First-principles data

Task: estimate the GFN1-xTB (tight binding) result for c-BN.
Answer: hole mass (harmonic mean over directions) 0.743 m_e

Task: estimate the r2SCAN+rVV10 result for cubic GaAs ((111)-plane biaxial strain: -3%).
Answer: hole mass (harmonic mean over directions) 0.143 m_e, energy relative to the unstrained cell 23.97 meV/atom and mean in-plane stress, positive in tension -6.012 GPa
In experiments on unstrained GaAs (zinc blende, F-43m), the hole mass is 0.5 m_e.